DFT results

Calculations on Ga4HfZn2Zr (space group I4/mmm) with PET-OMat-S (machine-learned potential) yield a cell volume of 269.2 Å³ and a number of atoms in the cell of 16.

With optB86b-vdW, we obtain for AsO4P (space group Cmcm) a cell volume (Z = 4) of 304.4 Å³ and a volume per atom of 12.68 Å³.

With DFT (r2SCAN), we obtain for Mg2ZrTiN4 (space group P2/m) a cell volume of 85.12 Å³ and a number of formula units Z of 1.

With PBE+D3(BJ), we obtain for Mo3VS8 (space group Imm2) a conventional cell volume (Z = 2) of 407.2 Å³.

With DFT (r2SCAN), we obtain for CNiPtSc2 (space group P4/mmm) a unit cell volume (Z = 1) of 74.45 Å³.

With DFT (r2SCAN), we obtain for Pd4Zn (space group R-3m) a conventional cell volume (hexagonal axes, Z = 3) of 219.6 Å³ and a volume per atom of 14.64 Å³.

With MACE-MPA-0 (machine-learned potential), we obtain for BN3Zr4 (space group Pm-3m) a unit cell volume of 101.3 Å³ and a number of atoms in the cell of 8.

With r2SCAN+rVV10, we obtain for caesium auride (CsAu) (space group Fm-3m) a cell volume (Z = 4) of 362.9 Å³ and a volume per atom of 45.36 Å³.

Calculations on CuInRhZr (space group F-43m) with DFT (r2SCAN) yield a cell volume of 268.9 Å³ and a number of atoms in the cell of 16.

Calculations on Ge2PdPt5Si (space group Amm2) with PET-OMat-S (machine-learned potential) yield a volume of the conventional unit cell of 278.5 Å³ and a number of atoms in the cell of 18.

Calculations on B2 CoGa (space group Pm-3m) with SCAN yield a conventional cell volume of 22.76 Å³ and a number of formula units Z of 1.

Calculations on Y3NiPd2Al3 (space group P-6) with MACE-MPA-0 (machine-learned potential) yield a conventional cell volume (9 atoms) of 178.3 Å³.

With r2SCAN+rVV10, we obtain for BiLiNa4 (space group R3m) a unit cell volume (hexagonal axes) of 577.6 Å³ and a number of formula units Z of 3.

With DFT (r2SCAN), we obtain for Ta3W2Mo3 (space group Imm2) a volume of the unit cell of 264.6 Å³ and a number of formula units Z of 2.

Calculations on BaPt (space group Cmcm) with DFT (r2SCAN) yield a conventional cell volume (Z = 4) of 236.6 Å³.

With DFT (PBE), we obtain for lithium iron arsenide (LiFeAs) (space group P4/nmm) a cell volume of 87.73 Å³ and a number of atoms in the cell of 6.

With DFT (r2SCAN), we obtain for La3Ni2IrZn3 (space group P-6) a unit cell volume of 181.5 Å³ and a number of atoms in the cell of 9.

With r2SCAN+rVV10, we obtain for potassium trivanadate (KV3O8) (space group P2_1/m) a volume of the unit cell (Z = 2) of 307.0 Å³ and a volume per atom of 12.79 Å³.

With N12, we obtain for AgAl2AuO4 (space group P-6m2) a volume of the unit cell (Z = 1) of 87.10 Å³.

With MEAM (force field), we obtain for MgY2 (space group I4/mmm) a unit-cell volume (Z = 2) of 173.4 Å³.

Calculations on CaSrTi2O6 (space group Amm2) with r2SCAN+D3(BJ)-ATM yield a volume of the unit cell of 233.5 Å³ and a number of formula units Z of 2.

With PET-OMat-S (machine-learned potential), we obtain for Hf3Rh2Ru (space group P4/mmm) a unit-cell volume (Z = 1) of 103.7 Å³ and a volume per atom of 17.29 Å³.

With vdW-DF-cx, we obtain for I4STl6 (space group P4/mnc) a volume of the conventional unit cell (Z = 2) of 785.8 Å³.

With hybrid DFT (HSE06), we obtain for tin(IV) oxide (SnO2) (space group C2/m) a unit cell volume of 334.4 Å³ and a number of formula units Z of 8.

With DFT (r2SCAN), we obtain for CuNi2ScZn2 (space group P6/mmm) a cell volume of 250.7 Å³ and a number of atoms in the cell of 18.

Calculations on B2 RuTi with RPBE yield a unit cell volume (2 atoms) of 29.76 Å³.

Calculations on CsEuFeO3 (space group Cmcm) with r2SCAN+U yield a cell volume V of 473.3 Å³, a number of formula units Z of 4 and a volume per atom of 19.72 Å³.

Calculations on O7PbW2 (space group Cmc2_1) with HSE06+D3 yield a volume of the conventional unit cell of 500.4 Å³ and a number of atoms in the cell of 40.

With DFT (r2SCAN), we obtain for CdCl4Pt (space group P-42c) a cell volume (Z = 2) of 318.2 Å³ and a volume per atom of 26.52 Å³.

Calculations on PmRb3Sb2Te6 (space group C2/m) with r2SCAN+rVV10 yield a volume of the unit cell of 899.5 Å³ and a number of atoms in the cell of 24.

With MACE-MPA-0 (machine-learned potential), we obtain for AlCNbZr (space group P6_3mc) a unit cell volume (Z = 2) of 127.7 Å³.

With DFT (PBEsol), we obtain for AgAuCuSbSe4 (space group P222) a conventional cell volume (8 atoms) of 173.8 Å³.